Formula & Space group & Functional & Sizes of the largest moments within atomic spheres (U) [μB] \\
\hline
Rb2UI2Cl4 & I4/mmm & HSE06 & 1.86 \\